First-principles data

* 2H-WS2 (P6_3/mmc, no. 194), Zn_i: r2SCAN+rVV10 with HSE06 band edges (remark: further charges may be stable) unpaired electron count at charge +2 0.00, unpaired electron count at charge +1 1, unpaired electron count at charge 0 0.00
* SrPd3Cu2 (P6/mmm, no. 191), in the unit cell of SrPd3Au2: DFT (r2SCAN) R at 589 nm 59.03 %, refractive index n (λ = 589 nm) 2.499, absorption index k at 589 nm 3.487, refractive index n (λ = 193 nm) 0.948, absorption index k at 193 nm 1.319
* CsLiMo3O10 (Pnma, no. 62): r2SCAN shifted to the HSE06 gap index of refraction along a at a wavelength of 589 nm 2.08, index of refraction along b at a wavelength of 589 nm 2.07, n (E ∥ c, λ = 589 nm) 2.07
* amorphous Fe65B35: DFT (r2SCAN) (remark: a learned potential made the glass) density ρ 7.03 g/cm3
* Sr2InGa4Al3 (P-4m2, no. 115): DFT (r2SCAN) partial DOS of Sr 4d states at EF per eV and Sr atom 0.14, partial DOS of In 5s states at EF per eV and In atom 0.087, partial DOS of In 5p states at EF per eV and In atom 0.12, partial DOS of Ga 4s states at EF per eV and Ga atom 0.038, partial DOS of Ga 4p states at EF per eV and Ga atom 0.20, partial DOS of Al 3p states at EF per eV and Al atom 0.14
* Ni5CuZn3 (P-62m, no. 189): DFT (r2SCAN) 450 nm reflectance 46 %, 550 nm reflectance 60 %, 633 nm reflectance 64 %, 650 nm reflectance 65 %
* SrCaHf2N4 (P4mm), +0.8% biaxial strain in the (001) plane: hybrid DFT (HSE06) calculated band-gap energy 2.62 eV
* Ca2Ni12Ge7 (P-6, no. 174): DFT (r2SCAN) mean Bader charge on calcium atoms 1.37 e, mean Bader charge on nickel atoms -0.15 e, mean Bader charge on germanium atoms -0.13 e
* CeAl4 (I4/mmm): DFT (r2SCAN) lightness in the CIE L*a*b* color space 81, a* 0.00, CIELAB yellow-blue coordinate b* -4, C* 4
* LiHgPO4 (P-42_1m, no. 113), CB electrons: HSE06 + spin-orbit coupling highest power factor normalised by the relaxation time at 300 K 2.9 ×10¹⁰ W/(m K² s), highest power factor normalised by the relaxation time at 600 K 8.0 ×10¹⁰ W/(m K² s), highest power factor normalised by the relaxation time at 900 K 14 ×10¹⁰ W/(m K² s)
* TiAgZnSn (P4mm): DFT-PBEsol atomic volume 17.4 Å³ per atom
* Zr3MnRh2 (P4/mmm, no. 123): DFT (r2SCAN) magnetic transition temperature (MFA) 1410 K, Weiss temperature θW 1370 K, total magnon bandwidth W_mag 469 meV
* C14H34N4O4 (P-1, no. 2): r2SCAN + spin-orbit coupling spin splitting of the valence band 0.00 meV, k-linear spin-splitting coefficient of the valence band 0.00 eV Å, CB spin splitting 0.00 meV, coefficient α of the linear-in-k spin splitting in the conduction band 0.00 eV Å
* Sc2WO6 (P4_2/mnm, no. 136): r2SCAN shifted to the HSE06 gap absorption threshold for vertical transitions at α = 1 μm⁻¹ 4.41 eV, calculated offset of the absorption onset above the band gap 0.46 eV, absorption threshold for vertical transitions at α = 10 μm⁻¹ 4.51 eV, direct absorption coefficient at 589 nm 0.00 per μm, ideal solar cell efficiency for a 0.5 μm thick absorber with direct absorption only 0.0 %
* Ga2AlBP4 (R3m, no. 160), -1.5% (11-20) biaxial strain: DFT-PBEsol (remark: doubtful) orientationally averaged electronic relative permittivity εr,∞ 10.15, n∞ (orientational average) 3.185
* BaRuSn4 (I4/mcm, no. 140), 119Sn nuclear gamma resonance (NGR) spectrum: DFT (r2SCAN) chemical isomer shift of tin relative to SnO2 or CaSnO3 2.23 mm/s, quadrupolar splitting for Sn -1.36 mm/s, electric field gradient Vzz at Sn 16.0 ×10²¹ V/m², Sn-site field-gradient asymmetry parameter 0.38
* Co2RuNi2Al5 (P4mm, no. 99): SevenNet-l3i5 (machine-learned potential) lowest optical phonon frequency at Γ (imaginary shown as negative) 70.97 cm⁻¹
* Fe3NiSi4 (R3): DFT (r2SCAN) Js 0.29 T, Fermi-level spin polarization -51 %
* cubic Sc2O3 (Ia-3, no. 206), V_O–V_Sc complex: DFT (r2SCAN) E(d = 3.68 Å) − E(nearest pair) for q = -1 (lowest found) 1.46 eV, E(d = 3.9 Å) − E(nearest pair) for q = -1 (lowest found) 1.53 eV, E(d = 4.16 Å) − E(nearest pair) for q = -1 (lowest found) 1.65 eV, E(d = 4.17 Å) − E(nearest pair) for q = -1 (lowest found) 1.64 eV, E(d = 4.18 Å) − E(nearest pair) for q = -1 (lowest found) 1.29 eV, E(d = 4.2 Å) − E(nearest pair) for q = -1 (lowest found) 1.46 eV
* Ba(PF6)2 (P1, no. 1): r2SCAN+rVV10 calculated band-gap energy 8.48 eV
* Ta3Ru4Cu (Im-3m, no. 229): DFT (r2SCAN) K0 266 GPa
* TlCuIn2Te4 (I-4, no. 82): hybrid DFT (HSE06) calculated band-gap energy 0.32 eV
* Tl3CeMn2Se6 (C2/m): r2SCAN+rVV10 D(EF) with spin-orbit interaction 0.43 per eV per atom
* Ba2Rh4InSn3 (P-4m2): DFT (r2SCAN) stiffness matrix element C11 127 GPa, stiffness matrix element C12 61.9 GPa, stiffness matrix element C13 79.2 GPa, stiffness matrix element C33 112 GPa, stiffness matrix element C44 34.1 GPa, stiffness matrix element C66 22.0 GPa
* Ti2CN (P3m1, no. 156): DFT-PBEsol ΔHf -1.22 eV per atom
* ordered Cu2Br0.5Cl2.5 (Pmmn, no. 59): DFT (r2SCAN) dNN(Cu–Cl) 2.23 Å, dNN(Cu–Br) 2.40 Å
* Th6Mg23 (110) (Fm-3m, no. 225), outermost layer half a plane of Mg, subsurface 2 Mg: DFT (r2SCAN) change in distance of the outermost Mg atoms from the slab midplane on relaxation -0.17 Å
* Ba2CaPt2 (P4/mbm, no. 127): DFT (r2SCAN) electric field gradient Vzz at Ba -6.48 ×10²¹ V/m², Ba-site field-gradient asymmetry parameter 0.24, Ba NQCC (absolute value) 37.0 MHz, highest zero-field quadrupole resonance frequency of the Ba nuclei 18.7 MHz, electric field gradient Vzz at Ca 2.18 ×10²¹ V/m², Ca-site field-gradient asymmetry parameter 0.00
* CuAlSeS (Cc, no. 9): DFT (r2SCAN) density ρ 4.21 g/cm3, ΔE vs. competing phases 5 meV per atom, energy of cohesion 4.10 eV per atom
* MgVCl4 (P2/m): hybrid DFT (HSE06) calculated band-gap energy 4.60 eV
* NbAg2Zn3 (P4/mmm): DFT (r2SCAN) volume-normalized absorption cross section of a small nanosphere in water (400–700 nm) 17 μm²/μm³, volume-normalized absorption cross section of a small nanosphere in water (700–1350 nm) 4.8 μm²/μm³
* Ba2Mg3AlGe4 (P-4m2): vdW-DF-C09 density of states N(E) averaged over approximately EF ± 0.4 eV 0.208 states/eV per atom